First-principles data

At the r2SCAN+U level, Zn$_{2}$NiWO$_{6}$ (space group P2$_{1}$/c, no. 14) shows a unit cell volume of 204.6 Å³, a number of formula units Z of 2 and a volume per atom of 10.23 Å³.